Calculated properties

BaNiPF [P4/nmm] by PET-MAD-S 1.6 (machine-learned potential) => unit cell volume 150.1 Å³, number of atoms in the cell 8
C54 titanium disilicide by LDA => unit cell volume (Z = 8) 325.7 Å³
spinel silicon nitride by PET-OMAD-S (machine-learned potential) => unit cell volume (Z = 8) 464.9 Å³
Ti$_{5}$Mn$_{4}$Co [P4/mmm] by GGA-PBEsol => volume of the unit cell 127.0 Å³, number of formula units Z 1, volume per atom 12.70 Å³
nickel germanate [Fd$\bar{3}$m] by GGA-PBEsol => conventional cell volume (56 atoms) 552.1 Å³, volume per atom 9.859 Å³
ZrNb$_{2}$Ti$_{3}$Ge$_{2}$Si [Amm2] by r²SCAN => unit-cell volume 301.6 Å³, number of atoms in the cell 18, volume per atom 16.75 Å³
KNbSe$_{2}$ [P6$_{3}$/mmc] by r2SCAN+rVV10 => cell volume 180.3 Å³, number of atoms in the cell 8, volume per atom 22.54 Å³
arsenic monosulfide [Fm$\bar{3}$m] by SCAN+rVV10 => conventional cell volume (Z = 4) 148.9 Å³, volume per atom 18.61 Å³
C2Si3 [C2/m] by MACE-MPA-0 (machine-learned potential) => unit cell volume (Z = 4) 236.8 Å³
LaNbO4 [I41/a] by optB88-vdW => volume of the unit cell (Z = 4) 342.5 Å³
Bi$_{4}$TiS$_{8}$ [F$\bar{4}$3m] by r²SCAN => cell volume V (Z = 4) 1461 Å³
LuCuS$_{2}$ [Pnma] by HSE => volume of the unit cell 322.1 Å³, number of atoms in the cell 16, volume per atom 20.13 Å³